crystal; space group; case; theory; remark; result; lab value
MgAl₆O₁₀; Cm; (001) surface plane; r2SCAN meta-GGA; -; surface energy γ 1.45 J/m2; -
Sr₂RuZn₆; P-3m1; -; r2SCAN meta-GGA; -; "R(450 nm) 62 %; R(550 nm) 61 %; R(633 nm) 62 %; R(650 nm) 62 %"; -
cubic scandium sesquioxide; Ia-3; Mgᵢ; r²SCAN with HSE06 band edges; further charges may be stable; "0–0 transition energy for hole capture starting from charge state +1 4.63 eV; lattice relaxation energy for hole capture by the +1 charge state 1.03 eV; average phonon energy for hole capture in charge state +1 62 meV; HR factor S, lower limit (h⁺ capture, charge state +1) 16.6; classical hole capture barrier (q = +1) 3.14 eV; PL peak position for radiative hole capture by the +1 charge state 3.60 eV"; -
LiFe(HPO₃)₂; I-42d; -; r²SCAN+U; -; "energy above the hull (EAH) 43 meV/atom; ρ_calc 2.64 g/cm3"; -
Ti₄In₂C; I4₁/amd; -; r2SCAN meta-GGA; -; "fractional change in magnetic moment per fractional change in volume 0.95; bulk modulus under hydrostatic loading 126 GPa"; -
Y₃TaO₇(100)/PbSe(110) stack; -; -; r²SCAN+rVV10 with HSE06 band edges; -; "Ev(Y₃TaO₇) - Ev(PbSe) -2.97 eV; Ec(Y₃TaO₇) - Ec(PbSe) 1.78 eV"; -
MnPaCl₆; P-31m; -; r²SCAN+U+rVV10; -; "m*_DOS (electrons) 4.5 m_0; effective density of states at the conduction band edge at 300 K 2.4e+20 per cm³; energy separation to the next conduction band of the same spin 0.35 eV; energy distance to the bottom of the conduction band of opposite spin 0.63 eV; mh 21 m_0; mh* (DOS) 8.1 m_0"; -
LaNdCu₂O₄; P-3m1; -; r2SCAN meta-GGA; -; E(VB) − E(VB−1) 0.00 eV; -
La5Ag4Au; P4/mmm; -; r2SCAN meta-GGA; -; "absorption cross section per particle volume (C_abs/V) for a small sphere immersed in water, 400 to 700 nm 28 μm²/μm³; absorption cross section per particle volume (C_abs/V) for a small sphere immersed in water, 700 to 1350 nm 7.7 μm²/μm³"; -
ordered Hf₀.₅Ti₀.₅Te₂; P2/m; 2D sheet, layer number N = 1; r²SCAN+D3(BJ); -; formation energy per atom -0.79 eV/atom; -
Co₇Ga; Fm-3m; -; HSE12; doubtful: the cell isn't fully relaxed; "D(E) averaged from about 0.2 eV below to about 0.2 eV above EF 0.262 states/eV per atom; spin polarisation of the electronic states near the Fermi level -39.33 %; largest local spin magnetic moment μ_spin 2.098 μB"; -
ordered Mg₀.₂₅Zn₀.₇₅Te; P3m1; -; DFT (PBEsol); -; lowest zone-center optical phonon frequency (negative if imaginary) 29.15 cm^-1; -
K₃NaO; Pm-3m; (211) surface plane; r2SCAN meta-GGA; -; electron work function 2.12 eV; -
VMnSi; P-62m; -; r2SCAN meta-GGA; -; "3d-projected local density of states at the Fermi level per eV per vanadium atom 1.07; 3d-projected local density of states at the Fermi level per eV per manganese atom 0.68; 3p-projected local density of states at the Fermi level per eV per silicon atom 0.11"; -
AuNb2S6; C2/m; -; r²SCAN+rVV10; -; "shear modulus of elasticity 26.5 GPa; Young's modulus E 66.8 GPa; Poisson's ratio 0.26; ρ_calc 5.35 g/cm3; bulk modulus under hydrostatic loading 33.9 GPa; universal elastic anisotropy index 4.9"; -
MgPt₂In; I4/mmm; (001) biaxial strain, ε = +1.5%; DFT (PBEsol); -; lowest zone-center optical phonon frequency (negative if imaginary) 78.16 cm^-1; -
barium zirconium selenide; Pnma; -; r²SCAN+rVV10; -; "C44 33.5 GPa; C55 28.4 GPa; C66 42.1 GPa"; -
ordered CdTe₀.₇₅Se₀.₂₅; P-43m; -; r²SCAN+rVV10; -; "B/G 3.31; speed of longitudinal sound waves 3.32 km s⁻¹; shear wave velocity 1.54 km s⁻¹; mean sound velocity vm 1.74 km s⁻¹; Debye temperature TD 161 K; minimum phonon thermal conductivity 0.35 W/m-K"; -
ordered Hg₀.₂₅Zn₀.₇₅S; P-43m; -; DFT-LDA; doubtful; "mean clamped-ion dielectric constant 7.223; directionally averaged long-wavelength refractive index 2.688"; -
SrAgIn; C2/m; -; r2SCAN meta-GGA; -; formation energy per atom -0.43 eV/atom; -
ZnAl₂GeN₄; I-42m; -; r2SCAN meta-GGA; -; "B/G 1.71; speed of longitudinal sound waves 8.66 km s⁻¹; shear wave velocity 4.97 km s⁻¹; mean sound velocity vm 5.52 km s⁻¹; Debye temperature TD 742 K; minimum phonon thermal conductivity 2.1 W/m-K"; -
Sr₆Bi₃P; P2₁/c; -; r²SCAN+rVV10; -; "energy above the hull (EAH) 54 meV/atom; cohesive energy per atom 3.40 eV/atom; ρ_calc 4.93 g/cm3; ΔEf with SOC -1.103 eV/atom"; -
RbH2PO3Se; Cm; -; r²SCAN shifted to the HSE06 gap; -; "direct absorption onset at α = 1 μm⁻¹ 5.22 eV; theoretical E_onset − Eg 0.11 eV; direct absorption onset at α = 10 μm⁻¹ 6.30 eV; direct optical absorption coefficient α at λ = 589 nm 0.00 per μm; theoretical maximum power conversion efficiency of a 0.5 μm thick solar cell from direct absorption 0.0 %"; -
K₃V₂MoO₈; P-3m1; -; HSE06 hybrid DFT; -; theoretical band gap 2.11 eV; -
MgTaSbO₆; P321; -; r²SCAN+rVV10; -; net magnetization 0.00 Bohr magnetons per atom; -
tetragonal caesium azide; -; -; r²SCAN+rVV10; -; B0 21 GPa; bulk modulus = 18 GPa
TaGe₂(10-11)/Nb₂O₅(100); -; -; r²SCAN+rVV10; -; "minimum interfacial distance 1.88 Å; dipole potential step across the interface -0.262 eV"; -
niobium monoselenide; P-6m2; with the lattice vectors of NbS; r2SCAN meta-GGA; -; "D(E) averaged from about 0.2 eV below to about 0.2 eV above EF 0.526 states/eV per atom; average Fermi velocity 5.978 10⁵ m/s"; -
carbon; Immm; -; r²SCAN+rVV10; -; "electron effective mass m* (in-plane) 0.73 m_0; m*_DOS (electrons) 1.8 m_0; effective density of states at the conduction band edge at 300 K 5.8e+19 per cm³; gap to the next-higher conduction band 0.42 eV; mh 0.93 m_0; effective mass of holes within the layers 0.82 m_0"; C (diamond, Fd-3m): hole mass = 1.1 m_e (single crystal, effective mass from Hall data, natural p-type, Hall measurements)
rhombohedral Al₂O₃(0001)/AlAs(110) stack, fit 2; -; -; r²SCAN+rVV10 with HSE06 band edges; -; "Ev(Al₂O₃) - Ev(AlAs) -2.23 eV; Ec(Al₂O₃) - Ec(AlAs) 3.99 eV"; -
Ca6CuN; C2/m; -; r²SCAN+rVV10; -; "R(450 nm) 30 %; R(550 nm) 53 %; R(633 nm) 59 %; R(650 nm) 60 %"; -
Ti10GaSb5; I422; -; r2SCAN meta-GGA; -; "fractional change in magnetic moment per fractional change in volume 5.70; bulk modulus under hydrostatic loading 123 GPa"; -